First-principles data

* Ti4O7 (tetratitanium heptoxide) (space group C2/m, No. 12): r²SCAN+U magnetic moment 0.00 μB/formula unit
* CsMnOSe (space group P4/nmm): GGA-PBEsol (remark: not the ground state) magnetic moment 4.0 μB/formula unit
* Na3Ti3Mo4Si4N16 (space group Pm, No. 6): r²SCAN magnetic moment 0.00 μB/formula unit
* NaZn4P3 (space group P4/mmm): rev-vdW-DF2 magnetic moment 0.00 μB/formula unit
* LaGaN2 (space group P3121): HSEsol magnetic moment 0.00 μB/formula unit
* Fe3GaGeTe3 (space group R3m, No. 160): r²SCAN (remark: the magnetic order is undecided) magnetic moment 7.01 μB/formula unit
* Mo3P (trimolybdenum phosphide) (space group I-42m, No. 121): r²SCAN magnetic moment 0.00 μB/formula unit
* Mn2Zr2CGe2 (space group I4/mmm, No. 139): r²SCAN (remark: other calculations of this phase find no net moment) magnetic moment 6.50 μB/formula unit
* Ca2Co (space group Pnma): r²SCAN+rVV10 magnetic moment 0.00 μB/formula unit
* Mn2CoGe (space group F-43m, No. 216): LDA magnetic moment 3.00 μB/formula unit
* ZrFe4Ni (space group F-43m): r²SCAN magnetic moment 9.60 μB/formula unit
* HfRhIrAl (space group F-43m, No. 216): r²SCAN magnetic moment 0.4 μB/formula unit